Compound & Symmetry & Method & Result \\
\hline
Cu5Ga & C2/m & r2SCAN & electrons per atom (filled shells, Cu 3d) 9.8; band centre from the Fermi level (filled shells, Cu 3d) -3.26 eV; electrons per atom (filled shells, Ga 4s) 1.4; band centre from the Fermi level (filled shells, Ga 4s) -7.27 eV; electrons per atom (filled shells, Ga 4p) 2.9; band centre from the Fermi level (filled shells, Ga 4p) -4.17 eV \\
HfPd5Al4 & P4/mmm, No. 123 & r2SCAN & computed band gap with spin-orbit coupling 0.00 eV \\